Within r²SCAN+rVV10, Rb2ZnSnCl6 (#1) is found to have a splitting of the top two valence bands of 1.25 eV.